compound, symmetry, theory, total magnetic moment [μB per formula unit]
N2H7CuAl2F8, "P1, triclinic", r²SCAN, 0.00